Sr2PdAg3Sn4 [P-4m2, No. 115]
functional: r2SCAN
absorption cross section per particle volume (C_abs/V) for a small sphere immersed in water, 400 to 700 nm: 28 μm²/μm³
absorption cross section per particle volume (C_abs/V) for a small sphere immersed in water, 700 to 1350 nm: 4.9 μm²/μm³

C9H7ClN2 [P-1, No. 2]
functional: r²SCAN+rVV10
number of electrons in occupied 2p states per C atom: 2.7
mean energy of the filled carbon 2p states measured from the valence band edge: -4.59 eV
number of electrons in occupied 1s states per H atom: 0.7
mean energy of the filled hydrogen 1s states measured from the valence band edge: -4.95 eV
number of electrons in occupied 2p states per N atom: 3.5
mean energy of the filled nitrogen 2p states measured from the valence band edge: -3.50 eV

Sr3MgRu2O9 [P-3m1, No. 164]
functional: HSE06
theoretical bandgap: 2.6 eV

HfTiSi [P-62m, No. 189]
functional: r2SCAN
unscreened plasma frequency: 2.80 eV
RMS Fermi velocity: 3.51 ×10⁵ m/s
λ × ρ0: 22.4 ×10⁻¹⁶ Ω m²
smallest principal plasma frequency: 1.86 eV
maximum plasma frequency: 4.08 eV
ρ0λ along the best axis: 10.3 ×10⁻¹⁶ Ω m²

TlCu7O4 [C2/m]
functional: SevenNet-l3i5 (machine-learned potential)
remark: doubtful: it relaxed to a cell whose proportions differ from the given one's by over 8%; without LO-TO splitting
maximum zone-center phonon frequency (no LO-TO splitting): 610 cm^-1

cubic NbO(100) grown on orthorhombic Zn2SnO4(001) [spinel (100)]
functional: r²SCAN+rVV10
remark: this method failed a lab check: work of separation
work of separation per unit area: 3.34 J/m²

BaZnSnF6 [P3, No. 143]
functional: r²SCAN shifted to the HSE06 gap
refractive index perpendicular to the c axis at 589 nm: 1.72
refractive index along the c axis at 589 nm: 1.67

CuAg8In2 [C2/m, No. 12]
functional: r2SCAN
450 nm reflectance: 67 %
550 nm reflectance: 75 %
633 nm reflectance: 79 %
650 nm reflectance: 81 %